Calculated properties

Cs2SiAsP in Ima2 by PET-OMAD-S (machine-learned potential) => unit cell volume (20 atoms) 666.2 Å³
Cs3RbTe2 in P-4m2 by r²SCAN+D3(BJ) => volume of the conventional unit cell 340.5 Å³, number of formula units Z 1, volume per atom 56.75 Å³
LiNbO3-type ZnGeO3 by MACE-MPA-0+D3(BJ) (machine-learned potential) => unit-cell volume (hexagonal axes, 30 atoms) 292.4 Å³
monoclinic niobium platinum germanide NbPtGe in P21/m by HSE06 => conventional cell volume (Z = 2) 95.88 Å³
orthorhombic iridium germanide IrGe in Pnma by rVV10 => unit-cell volume 133.1 Å³, number of formula units Z 4, volume per atom 16.64 Å³
orthorhombic sodium thallium iodide Na4TlI5 in Immm by r2SCAN => unit cell volume 721.7 Å³, number of formula units Z 2, volume per atom 36.09 Å³
tetragonal Ta-Rh-Al compound TaRh2Al3 in P4/mmm by r²SCAN+rVV10+SOC => volume of the unit cell 85.28 Å³, number of formula units Z 1
tetragonal chromium nickel antimonide CrNi6Sb in P4/mmm by MACE-MPA-0 (machine-learned potential) => unit cell volume (Z = 1) 96.85 Å³, volume per atom 12.11 Å³
Al2PAs in R3m by PET-MAD-S 1.6 (machine-learned potential) => unit-cell volume (hexagonal axes) 260.4 Å³, number of atoms in the cell 12, volume per atom 21.70 Å³
hexagonal manganese nickel copper germanide Mn4Ni3Cu3Ge2 in P-6m2 by r2SCAN => unit cell volume (12 atoms) 154.8 Å³
rhombohedral CaZnSeTe in R3m by WC => unit cell volume (hexagonal axes) 367.4 Å³, number of formula units Z 3
CsCdSb in P4/nmm by r²SCAN+rVV10 => volume of the unit cell 215.1 Å³, number of formula units Z 2
Sc5GeTe4 in I4/m by PBEsol => unit cell volume (Z = 2) 473.0 Å³, volume per atom 23.65 Å³
tetragonal vanadium molybdenum oxide VMoO5 in P4/nmm by HSE06 => unit cell volume 205.1 Å³, number of atoms in the cell 14
Zr2InSn in P4/mmm by r2SCAN => cell volume V (Z = 1) 88.36 Å³
zinc-blende HgTe by PBEsol => conventional cell volume 278.1 Å³, number of atoms in the cell 8
epsilon-Ag3Sn by PET-OMAD-S (machine-learned potential) => unit-cell volume (8 atoms) 144.8 Å³
tetragonal Cs2InBr4Cl in I4mm by PBEsol => unit cell volume (Z = 2) 620.7 Å³
TiAl2 in Cmcm by PBEsol => conventional cell volume 190.0 Å³, number of atoms in the cell 12, volume per atom 15.83 Å³
monoclinic hafnium nickel silicide HfNi3Si4 in Pm by PET-OMat-S (machine-learned potential) => unit cell volume 110.9 Å³, number of atoms in the cell 8
hexagonal K3Na3AlO4F in P63mc by r2SCAN => unit-cell volume (Z = 2) 361.0 Å³
tetragonal Ba8Sb4H2O in I4/mmm by r²SCAN+rVV10 => cell volume V (30 atoms) 1014 Å³
defect stannite ZnGa2Se4 in I-42m by PET-OMat-S+D3(BJ) (machine-learned potential) => unit cell volume 330.6 Å³, number of formula units Z 2
Ga2PAs in P3m1 by SCAN => cell volume V 86.52 Å³, number of atoms in the cell 4, volume per atom 21.63 Å³
In2Ga3As3Sb2 in R3m by PET-OMat-S+D3(BJ) (machine-learned potential) => unit cell volume (hexagonal axes, 30 atoms) 827.2 Å³, volume per atom 27.57 Å³
trigonal W-Mo-Al compound WMoAl10 in P312 by r2SCAN => unit cell volume 181.0 Å³, number of atoms in the cell 12
K4CuCl3 in Pm-3m by r²SCAN+rVV10 => volume of the conventional unit cell (Z = 1) 252.5 Å³, volume per atom 31.56 Å³
Rb5CuO2Te in P4/mmm by HSE06 => conventional cell volume (9 atoms) 298.2 Å³
cubic Na3SbSe4 in I-43m by r2SCAN => conventional cell volume 417.4 Å³, number of atoms in the cell 16
orthorhombic tantalum niobium nitride TaNb3N4 in Cmm2 by SevenNet-l3i5 (machine-learned potential) => conventional cell volume (16 atoms) 177.1 Å³, volume per atom 11.07 Å³
orthorhombic barium nitride Ba6N in Pnma by r²SCAN+D3 => volume of the conventional unit cell (Z = 4) 1444 Å³, volume per atom 51.57 Å³
monoclinic CdHg4Se2S3 in C2 by r2SCAN => conventional cell volume (20 atoms) 547.4 Å³